DFT results

[r2SCAN+rVV10] RhTeCl (space group #12): Rh a-axis RMS displacement at 298 K = 0.105 angstrom, rms displacement of Rh along the b axis at 298 K = 0.080 angstrom, root-mean-square displacement of rhodium along the c axis at 298 K = 0.077 angstrom, Te a-axis RMS displacement at 298 K = 0.100 angstrom, rms displacement of Te along the b axis at 298 K = 0.085 angstrom, root-mean-square displacement of tellurium along the c axis at 298 K = 0.088 angstrom
[rMS-RPBEl] YBa3 (space group #225): V/N = 54.2 A^3/atom
[DFT-r2SCAN] Pd2Co6B (space group #123): net magnetic moment μ = 1.28 μ_B/atom
[DFT-r2SCAN] AuRb3F8 (space group #186): calculated direct band gap with SOC = 0.47 eV
[DFT-r2SCAN] Cu2Ba3Si4 (space group #12): main component V_zz of the EFG tensor at Cu = 6.43 ×10²¹ V/m², Cu-site field-gradient asymmetry parameter = 0.29, magnitude of the Cu quadrupole coupling constant = 34.2 MHz, frequency of the uppermost Cu NQR line = 17.3 MHz
[DFT-PBEsol] Al2B3P4As (space group R3m): V/N = 15.3 A^3/atom
[DFT-HSE06] BeZn3O4 (space group #31): calculated E_g (direct) = 3.51 eV
[DFT-r2SCAN] IrGe4 (space group #152), (10-11) surface plane, top layer half a layer of Ge, then Ge: E_vac − E_F = 4.66 eV
[DFT-r2SCAN] RhPtCu2 (space group C2/m): ρλ product along the least favorable axis = 11.3 ×10⁻¹⁶ Ω m²
[DFT-r2SCAN] Y2SbO2 (space group I4/mmm): mean Y Bader volume = 14.2 Å³, mean Sb Bader volume = 43.3 Å³, mean O Bader volume = 13.2 Å³
[rVV10] Sn4S6TeSe (space group P3m1): VRH shear modulus G = 18.31 GPa, modulus of elasticity (Hill average) = 46.59 GPa, highest Γ-point phonon frequency of the simulation cell = 287.1 1/cm, Sn2S3Se–Sn2S3Te mixing energy (P-3m1 endmembers as reference) = 2.783 meV per atom, Poisson's ratio from the Hill-averaged bulk and shear moduli = 0.272
[r2SCAN with spin–orbit coupling] Sr6CaHfB6O18 (space group #148), conduction electrons: peak relaxation-time-normalized power factor at 300 K = 3.1 ×10¹⁰ W/(m K² s), peak relaxation-time-normalized power factor at 600 K = 5.2 ×10¹⁰ W/(m K² s), peak relaxation-time-normalized power factor at 900 K = 5.3 ×10¹⁰ W/(m K² s)
[DFT-HSE06] PtRb2Cl6 (space group #225), vacancy on the platinum sublattice (V_Pt): (2+/+) CTL above the VBM = 0.62 eV, (2+/+) CTL below the CBM = 2.54 eV, (+/0) CTL above the VBM = 1.23 eV, (+/0) CTL below the CBM = 1.92 eV, (0/-) CTL above the VBM = 2.26 eV, (0/-) CTL below the CBM = 0.90 eV
[PET-MAD-S 1.6 (machine-learned potential)] Mo3WNb4 (space group #123): lowest zone-centre optic mode frequency (negative when imaginary) = 56.02 1/cm
[DFT-r2SCAN] Al4Gd2CaSiO12 (space group #142) (remark: the magnetic order is undecided): site magnetic moment (max.) = 6.86 Bohr magnetons, μ_0M = 0.00 T, lowest energy among non-FM spin configurations, referenced to FM = -1 meV per magnetic atom
[r2SCAN+rVV10] AgMg2InTe4 (space group I-42m): specific isochoric heat capacity c_v at T = 298 K = 0.244 J g⁻¹ K⁻¹
[r2SCAN with hybrid band edges] a-Lu0.8Hf0.2O1.6 gate dielectric on monolayer WS2 (remark: a learned potential made the glass; this method failed its lab check): barrier height for electrons going from the semiconductor to the insulator = 2.719 eV, barrier height for holes going from the semiconductor to the insulator = 1.005 eV
[DFT-r2SCAN] Ce2PuZrN4 (space group P2/m): electronic density of states N(E_F) with SO coupling = 0.65 per eV per atom
[DFT-r2SCAN] Ir2LaB2C (space group #139): V/N = 13.1 A^3/atom
[DFT-r2SCAN] AgNi2La2 (space group #65), (041) surface plane, spin polarisation off: E_vac − E_F = 2.68 eV
[r2SCAN+rVV10] BiTeS (space group C2/m): V/N = 31.1 A^3/atom
[r2SCAN+rVV10] SnLaSe (space group #129): volume-normalized absorption cross section of a small nanosphere in water (400–700 nm) = 21 μm²/μm³, volume-normalized absorption cross section of a small nanosphere in water (700–1350 nm) = 6.6 μm²/μm³
[DFT-r2SCAN] PtNiCo2 (space group #119): Co spin moment magnitude (with SOC) = 2.07 Bohr magnetons, Ni spin moment magnitude (with SOC) = 0.82 Bohr magnetons, Pt spin moment magnitude (with SOC) = 0.40 Bohr magnetons, total m_s (with SOC) = 5.03 μB per formula unit
[r2SCAN+rVV10] HfTe2 (space group #166): plasmonic FOM (−Re ε/Im ε) at 633 nm = 0.32, solar-weighted absorptance of an optically thick sample = 58 %, energy width ΔE of the hyperbolic window = 0.04 eV, ⟨ε_2^inter⟩ (800–2500 nm) = 7.8